r²SCAN+rVV10 gives BaO₆Rh₃ in #63 a ρ of 6.16 g/cc, an E_coh per atom of 5.12 eV atom⁻¹ and an electronic density of states at the Fermi level N(EF) of 0.32 per eV per atom. DFT (r2SCAN) predicts that Ga₃Li₃O₁₂Te₂ in #3 has a ΔHf of -1.7 eV atom⁻¹. DFT-PBE gives Fe₂NiPt in #119 a mean atomic volume of 13 Å³ per atom. DFT (r2SCAN) gives BaAu2Se2 in I41/amd an electronic contribution to the dielectric constant of 6.04, a minimum optical vibrational frequency of 23 cm-1, a highest zone-centre vibrational frequency including the LO shift of 247 cm-1 and a local-mode frequency of barium with the rest of the lattice clamped of 79 cm-1.